First-principles data

When Mg5Ga4Bi in P4/mmm, No. 123 is calculated with r2SCAN meta-GGA, the bare intraband plasma frequency ħω_p is 8.92 eV, the unscreened plasma energy (minimum over polarisation directions) is 6.89 eV, the energy of the lowest plasmon mode is 12.86 eV, the quasi-static Q_LSPR (−ε1/ε2) at 633 nm is 5.3, the opaque-surface solar absorptance α_sol is 13 % and the luminous transmittance T_lum for a 10 nm thin film is 41 %. We ran r2SCAN meta-GGA on EuCuOSe in P4/nmm and found that its bare intraband plasma frequency ħω_p is 1.38 eV, its unscreened plasma energy (minimum over polarisation directions) is 0.81 eV, its energy of the lowest plasmon mode is 1.15 eV, its transparency window width above the plasmon energy is 0.65 eV, its opaque-surface solar absorptance α_sol is 78 % and its luminous transmittance T_lum for a 10 nm thin film is 82 %. We ran r2SCAN meta-GGA on Pd12InBi3 in P4/mmm and found that its bare intraband plasma frequency ħω_p is 3.09 eV, its unscreened plasma energy (minimum over polarisation directions) is 2.39 eV, its quasi-static Q_LSPR (−ε1/ε2) at 633 nm is 0.18, its opaque-surface solar absorptance α_sol is 37 %, its luminous transmittance T_lum for a 10 nm thin film is 14 % and its width of the photon-energy range with hyperbolic dispersion is 0.00 eV. We ran r2SCAN meta-GGA on YMgZr in Pmmn, No. 59 and found that its bare intraband plasma frequency ħω_p is 2.95 eV, its unscreened plasma energy (minimum over polarisation directions) is 2.19 eV, its energy of the lowest plasmon mode is 12.86 eV, its quasi-static Q_LSPR (−ε1/ε2) at 633 nm is 0.38, its opaque-surface solar absorptance α_sol is 35 % and its luminous transmittance T_lum for a 10 nm thin film is 20 %. When AgAu2Zn2 in P4/mbm is calculated with r2SCAN meta-GGA, the bare intraband plasma frequency ħω_p is 7.14 eV, the unscreened plasma energy (minimum over polarisation directions) is 6.67 eV, the energy of the lowest plasmon mode is 10.28 eV, the quasi-static Q_LSPR (−ε1/ε2) at 633 nm is 0.87, the opaque-surface solar absorptance α_sol is 24 % and the luminous transmittance T_lum for a 10 nm thin film is 22 %. We ran r2SCAN meta-GGA on Pd4Sn3Ge in Pm, No. 6 and found that its bare intraband plasma frequency ħω_p is 5.02 eV, its unscreened plasma energy (minimum over polarisation directions) is 4.43 eV, its energy of the lowest plasmon mode is 15.23 eV, its quasi-static Q_LSPR (−ε1/ε2) at 633 nm is 0.16, its opaque-surface solar absorptance α_sol is 38 % and its luminous transmittance T_lum for a 10 nm thin film is 20 %. We ran r2SCAN meta-GGA on Ca2NiRh3Sb4 in P-4m2, No. 115 and found that its bare intraband plasma frequency ħω_p is 4.30 eV, its unscreened plasma energy (minimum over polarisation directions) is 3.00 eV, its energy of the lowest plasmon mode is 15.91 eV, its quasi-static Q_LSPR (−ε1/ε2) at 633 nm is 0.38, its opaque-surface solar absorptance α_sol is 42 % and its luminous transmittance T_lum for a 10 nm thin film is 45 %. We ran r2SCAN meta-GGA on Co4IrGa5 in P4/mmm, No. 123 and found that its bare intraband plasma frequency ħω_p is 4.37 eV, its unscreened plasma energy (minimum over polarisation directions) is 3.05 eV, its energy of the lowest plasmon mode is 20.26 eV, its opaque-surface solar absorptance α_sol is 47 %, its luminous transmittance T_lum for a 10 nm thin film is 29 % and its width of the photon-energy range with hyperbolic dispersion is 0.00 eV. We ran r2SCAN+rVV10 on Y2Te5 in Cmcm and found that its bare intraband plasma frequency ħω_p is 5.64 eV, its unscreened plasma energy (minimum over polarisation directions) is 0.12 eV, its energy of the lowest plasmon mode is 2.25 eV, its transparency window width above the plasmon energy is 0.00 eV and its opaque-surface solar absorptance α_sol is 45 %. We ran r2SCAN+rVV10 on CdBi2 in I4/mmm, No. 139 and found that its bare intraband plasma frequency ħω_p is 7.00 eV, its unscreened plasma energy (minimum over polarisation directions) is 6.12 eV, its energy of the lowest plasmon mode is 11.30 eV, its quasi-static Q_LSPR (−ε1/ε2) at 633 nm is 0.98, its opaque-surface solar absorptance α_sol is 25 % and its luminous transmittance T_lum for a 10 nm thin film is 27 %. We ran r2SCAN meta-GGA on Sc2ZnC in P63/mmc and found that its bare intraband plasma frequency ħω_p is 3.14 eV, its unscreened plasma energy (minimum over polarisation directions) is 1.15 eV, its energy of the lowest plasmon mode is 12.28 eV, its opaque-surface solar absorptance α_sol is 48 %, its luminous transmittance T_lum for a 10 nm thin film is 34 % and its width of the photon-energy range with hyperbolic dispersion is 0.01 eV. We ran r2SCAN meta-GGA on Ir2GaAl in P4/mmm, No. 123 and found that its bare intraband plasma frequency ħω_p is 4.61 eV, its unscreened plasma energy (minimum over polarisation directions) is 4.33 eV, its energy of the lowest plasmon mode is 20.10 eV, its opaque-surface solar absorptance α_sol is 49 %, its luminous transmittance T_lum for a 10 nm thin film is 31 % and its width of the photon-energy range with hyperbolic dispersion is 0.00 eV. When Y2Ru5InB2 in P4/mbm, No. 127 is calculated with r2SCAN meta-GGA, the bare intraband plasma frequency ħω_p is 3.55 eV, the unscreened plasma energy (minimum over polarisation directions) is 2.56 eV, the energy of the lowest plasmon mode is 13.20 eV, the quasi-static Q_LSPR (−ε1/ε2) at 633 nm is 0.17, the opaque-surface solar absorptance α_sol is 44 % and the luminous transmittance T_lum for a 10 nm thin film is 37 %. When Ba4InP4 in P42/nmc is calculated with r2SCAN+rVV10, the bare intraband plasma frequency ħω_p is 1.63 eV, the unscreened plasma energy (minimum over polarisation directions) is 1.55 eV, the energy of the lowest plasmon mode is 10.27 eV, the opaque-surface solar absorptance α_sol is 75 %, the luminous transmittance T_lum for a 10 nm thin film is 63 % and the width of the photon-energy range with hyperbolic dispersion is 0.00 eV. When HfVCAs in P-3m1 is calculated with r2SCAN meta-GGA, the bare intraband plasma frequency ħω_p is 3.21 eV, the energy of the lowest plasmon mode is 21.27 eV, the quasi-static Q_LSPR (−ε1/ε2) at 633 nm is 0.02, the opaque-surface solar absorptance α_sol is 45 %, the luminous transmittance T_lum for a 10 nm thin film is 27 % and the width of the photon-energy range with hyperbolic dispersion is 0.00 eV. When Ti4C2BiS in P-6m2 is calculated with r2SCAN meta-GGA, the bare intraband plasma frequency ħω_p is 4.13 eV, the unscreened plasma energy (minimum over polarisation directions) is 2.27 eV, the energy of the lowest plasmon mode is 19.94 eV, the quasi-static Q_LSPR (−ε1/ε2) at 633 nm is 0.06, the opaque-surface solar absorptance α_sol is 44 % and the luminous transmittance T_lum for a 10 nm thin film is 29 %.